First-principles data

We ran DFT-r2SCAN on HfZr$_{2}$Pd$_{2}$Cu$_{2}$As$_{4}$ (Pm, #6) and found that its energy above the convex hull is 73 meV/atom, its E$_{coh}$ is 4.85 eV atom⁻¹, its N(E$_{F}$) is 0.38 per eV per atom, its band value of the electronic specific heat coefficient is 9.9 mJ/(mol K²), its ρ is 8.56 g/cc and its formation energy with SOC is -0.738 eV atom⁻¹.